1. Cu3Si (Pm-3n): r²SCAN V/N 11.8 Å³ per atom
2. La2Ag4GaAl3 (P-4m2): r²SCAN bare intraband plasma frequency ħω_p 4.74 eV, unscreened plasma energy (minimum over polarisation directions) 3.79 eV, lowest plasmon energy 11.66 eV, plasmonic quality factor −ε_1/ε_2 at 633 nm 0.47, solar energy absorption of an opaque layer 37 %, visible light transmittance of a 10 nm film 33 %
3. a-Si0.16As0.23Sb0.12Te0.441Se0.049: r2SCAN+D3 (remark: a learned potential made the glass) ΔE_f 0.012 eV/atom
4. rock-salt EuS (Fm-3m): r2SCAN+rVV10 total magnetic moment per atom 3.50 μB/atom; vs measured: saturation moment per atom 3.44 μB (rock-salt)
5. Zr3NiAu2Zn3 (P-62m): r²SCAN shear modulus 39.6 GPa, Young's modulus of elasticity 108 GPa, Poisson ratio 0.37, crystal density 9.82 g cm⁻³, K 138 GPa, universal anisotropy index A^U 3.2
6. τ-MnAl (P4/mmm), double counting: fixed, bands: r2scan, kelvin: 600: r2SCAN+DMFT at 600 K with a fixed double counting magnetic-ion contribution to the states at the poorer edge of the DMFT gap (0 if there is no gap or a wide band sets it) 0.00 %
7. tetragonal chalcocite (Cu2S), point defect F_{S}: DD-RSH-CAM (remark: further charges may be stable) (+/-) CTL above the VBM 1.20 eV, (+/-) CTL below the CBM 0.57 eV
8. Ga6P4AsSb (Pm), S substituting for As, 1 in 4: r²SCAN lattice parameter a 6.844 Å, lattice constant b 3.970 Å, c-axis lattice parameter 9.718 Å, mean dopant-site bond length (CN = 4) 2.454 Å, relative variation of the volume per atom 0.105 %
9. Ni12CuGe3 (P4/mmm): r²SCAN N(E_F) 0.77 per eV per atom
10. SrCdOTe (P63mc): HSE heat of formation -1.59 eV/atom
11. WIrZn (P4/nmm): r²SCAN bare intraband plasma frequency ħω_p 5.04 eV, unscreened plasma energy (minimum over polarisation directions) 3.76 eV, solar energy absorption of an opaque layer 42 %, visible light transmittance of a 10 nm film 14 %, width of the hyperbolic frequency range 0.00 eV, mean ε2 over 800–2500 nm (interband only, no Drude term) 26
12. UAs2 (P4/nmm), (001) surface: r²SCAN r²SCAN adsorption energy of C 3.87 eV
13. Mn2FeTi3(PO4)6 (R3): r2SCAN+U shifted to the HSE06 gap calculated absorption edge offset above E_g 0.01 eV, direct-transition absorption coefficient α(589 nm) 0.00 per μm, theoretical maximum power conversion efficiency of a 0.5 μm thick solar cell from direct absorption 11.4 %
14. Y3Te2S2 (C2/m): the Boltzmann equation for a metal (r2SCAN, scaled by Ziman's formula, with PBEsol's spin-orbit correction) phonon-limited resistivity at 77 K from the Ziman formula (r2SCAN, including any spin-orbit correction) 7.12 μΩ-cm
15. LiBrO4·3H2O (P6_3mc): r2SCAN + SOC spin splitting of the valence band 0.00 meV, conduction-band spin splitting Δ_c 0.00 meV
16. Sc2AuAs (Cmcm): r²SCAN reflectivity at 450 nm 44 %, reflectivity at 550 nm 45 %, reflectivity at 633 nm 44 %, reflectivity at 650 nm 43 %